1. SrCa2Au3 (space group Cmmm): DFT-r2SCAN spectral extent of optical hyperbolicity 0.00 eV, mean imaginary part of the interband dielectric function from 800 to 2500 nm 7.9
2. Mg2Cu2Zn (space group Immm): DFT-r2SCAN spectral extent of optical hyperbolicity 0.00 eV, mean imaginary part of the interband dielectric function from 800 to 2500 nm 34